First-principles data

Q: What does r2SCAN+rVV10 give for Sr3Si2P4 [C2/c] (at 600 K)?
A: The phonon frequency at which cumulative κ$_{lat}$ reaches 50% of the total is 46 cm^-1 and the phonon frequency at which cumulative κ$_{lat}$ reaches 90% of the total is 118 cm^-1.

Task: estimate the r2SCAN+rVV10 result for MgHg$_{2}$Cd$_{2}$Te$_{5}$ [No. 119] (at 300 K).
Answer: phonon frequency at which cumulative κ$_{lat}$ reaches 50% of the total 33 cm^-1 and phonon frequency at which cumulative κ$_{lat}$ reaches 90% of the total 76 cm^-1

Q: What does r²SCAN give for hexagonal Li$_{3}$Sb (at 300 K)?
A: The phonon frequency at which cumulative κ$_{lat}$ reaches 50% of the total is 55 cm^-1 and the phonon frequency at which cumulative κ$_{lat}$ reaches 90% of the total is 95 cm^-1.

Q: What does r²SCAN give for Ba$_{3}$W$_{2}$O$_{9}$ [No. 167] (at 300 K)?
A: The phonon frequency at which cumulative κ$_{lat}$ reaches 50% of the total is 40 cm^-1 and the phonon frequency at which cumulative κ$_{lat}$ reaches 90% of the total is 232 cm^-1.

Q: What does r2SCAN+rVV10 give for CrSbSe$_{4}$ [No. 12] (at 300 K)?
A: The phonon frequency at which cumulative κ$_{lat}$ reaches 50% of the total is 49 cm^-1 and the phonon frequency at which cumulative κ$_{lat}$ reaches 90% of the total is 100 cm^-1.

Q: What does r²SCAN give for BaCu(CO3)F2 [P63/m] (at 300 K)?
A: The phonon frequency at which cumulative κ$_{lat}$ reaches 50% of the total is 52 cm^-1 and the phonon frequency at which cumulative κ$_{lat}$ reaches 90% of the total is 221 cm^-1.

Task: estimate the r²SCAN result for Ir$_{2}$Si [No. 62] (at 300 K).
Answer: phonon frequency at which cumulative κ$_{lat}$ reaches 50% of the total 71 cm^-1 and phonon frequency at which cumulative κ$_{lat}$ reaches 90% of the total 147 cm^-1

Task: estimate the r2SCAN+U result for Li2FeF5 [C2/c] (at 300 K).
Answer: phonon frequency at which cumulative κ$_{lat}$ reaches 50% of the total 66 cm^-1 and phonon frequency at which cumulative κ$_{lat}$ reaches 90% of the total 272 cm^-1

Q: What does r²SCAN give for L12 MnPt$_{3}$ [No. 221] (at 600 K)?
A: The phonon frequency at which cumulative κ$_{lat}$ reaches 50% of the total is 64 cm^-1 and the phonon frequency at which cumulative κ$_{lat}$ reaches 90% of the total is 139 cm^-1.

Q: What does r2SCAN+rVV10 give for InGeTe$_{3}$ [No. 148] (at 300 K)?
A: The phonon frequency at which cumulative κ$_{lat}$ reaches 50% of the total is 30 cm^-1 and the phonon frequency at which cumulative κ$_{lat}$ reaches 90% of the total is 57 cm^-1.

Q: What does r²SCAN give for InAlP$_{2}$ [No. 122] (at 600 K)?
A: The phonon frequency at which cumulative κ$_{lat}$ reaches 50% of the total is 41 cm^-1 and the phonon frequency at which cumulative κ$_{lat}$ reaches 90% of the total is 97 cm^-1.